Computed values

Within r2SCAN+rVV10, monoclinic Hg3Tl2Se4 (P2/c) is found to have a volume of the unit cell (18 atoms) of 514.6 Å³.
orthorhombic Cr2RbF6 (P2_12_12_1) was studied in r2SCAN+U, where its unit cell volume (Z = 4) equals 611.6 Å³ and its volume per atom equals 16.99 Å³.
tetragonal AlAsO4 (I-4) was studied in r2SCAN, where its cell volume equals 196.4 Å³, its number of formula units Z equals 2 and its volume per atom equals 16.36 Å³.
Within PBEsol, tetragonal GaNa2H5 (P4/mmm) is found to have a unit cell volume (Z = 1) of 96.47 Å³ and a volume per atom of 12.06 Å³.
Within r2SCAN, orthorhombic Cu2PdTi (Pmmn) is found to have a unit cell volume of 107.2 Å³ and a number of atoms in the cell of 8.
Within r2SCAN, trigonal V4CN3 (P3m1) is found to have a unit-cell volume of 86.47 Å³, a number of formula units Z of 1 and a volume per atom of 10.81 Å³.
Within SevenNet-0 (machine-learned potential), rhombohedral InVB2O6 (R-3) is found to have a cell volume (hexagonal axes) of 304.3 Å³, a number of atoms in the cell of 30 and a volume per atom of 10.14 Å³.
Within PBEsol, spinel CdCr2Se4 (Fd-3m) is found to have a cell volume (56 atoms) of 1220 Å³.
Within PBE, cubic GaMn3 (Pm-3n) (remark: not the ground state) is found to have a unit cell volume (Z = 2) of 92.31 Å³ and a volume per atom of 11.54 Å³.
Within PBEsol, rock-salt SnS (Fm-3m) is found to have a unit cell volume (8 atoms) of 189.6 Å³ and a volume per atom of 23.70 Å³.
Within PBE, CsSnI3 (Pnma) is found to have a volume of the unit cell (Z = 4) of 946.2 Å³.
Within r2SCAN+rVV10, monoclinic In4S3Se3 (P2/m) is found to have a unit-cell volume of 243.1 Å³ and a number of atoms in the cell of 10.
Within PBEsol, BaMg2N2O8 (P-3) is found to have a conventional cell volume of 173.1 Å³ and a number of atoms in the cell of 13.
Within PET-OMAD-S (machine-learned potential), orthorhombic WSi3C4 (Amm2) is found to have a conventional cell volume of 176.8 Å³ and a number of atoms in the cell of 16.
orthorhombic CoSeBr2 (Immm) was studied in r2SCAN+rVV10, where its conventional cell volume equals 181.9 Å³, its number of atoms in the cell equals 8 and its volume per atom equals 22.74 Å³.
hexagonal InAuTi (P-62m) was studied in r2SCAN, where its cell volume V (Z = 3) equals 169.1 Å³.
BaRh2P4 (Fddd) was studied in r2SCAN, where its unit cell volume (Z = 8) equals 1051 Å³ and its volume per atom equals 18.77 Å³.
Within LDA, cubic NbN is found to have a unit cell volume of 83.23 Å³, a number of formula units Z of 4 and a volume per atom of 10.40 Å³.
Within HSE06, fluorite-type PtSn2 (Fm-3m) is found to have a unit cell volume of 271.2 Å³ and a number of atoms in the cell of 12.
Within r2SCAN, rhombohedral TcV4O8 (R3m) is found to have a unit cell volume (hexagonal axes, Z = 3) of 401.3 Å³.
orthorhombic NbTaP2 (Pmm2) was studied in r2SCAN+rVV10+SOC, where its cell volume V (8 atoms) equals 125.9 Å³.
tetragonal MnCs2F5 (P4/mmm) was studied in r2SCAN+U, where its volume of the unit cell (8 atoms) equals 173.8 Å³.
orthorhombic ZnSiP2 (Aem2) was studied in PET-OMat-S (machine-learned potential), where its cell volume V equals 621.1 Å³ and its number of atoms in the cell equals 32.
Within PET-MAD-S 1.6 (machine-learned potential), SnGe3 (Pmm2) is found to have a unit-cell volume of 208.2 Å³, a number of formula units Z of 2 and a volume per atom of 26.03 Å³.
MgV2O6 (C2/m) was studied in PBEsol, where its unit-cell volume equals 237.3 Å³ and its number of formula units Z equals 2.
cubic PbRh4Gd (F-43m) was studied in r2SCAN, where its unit cell volume equals 420.0 Å³ and its number of atoms in the cell equals 24.
Within SCAN, CsKPH5 (Cm) is found to have a conventional cell volume (16 atoms) of 300.4 Å³ and a volume per atom of 18.77 Å³.
Within r2SCAN+rVV10, cubic BiAgRb2Cl6 (Fm-3m) is found to have a unit-cell volume of 1210 Å³, a number of formula units Z of 4 and a volume per atom of 30.24 Å³.
cubic BeOsW6 (Pm-3) was studied in r2SCAN, where its unit cell volume (Z = 1) equals 120.5 Å³.
monoclinic BeMgGe2As2P2 (C2) was studied in optPBE-vdW, where its unit cell volume (16 atoms) equals 346.5 Å³ and its volume per atom equals 21.66 Å³.
Within r2SCAN, Zr2TaC2Sb2 (R-3m) is found to have a cell volume (hexagonal axes) of 395.2 Å³ and a number of formula units Z of 3.
Within HSE06+D3, monoclinic SiH3F (P2_1/c) is found to have a unit cell volume of 272.9 Å³, a number of formula units Z of 4 and a volume per atom of 13.64 Å³.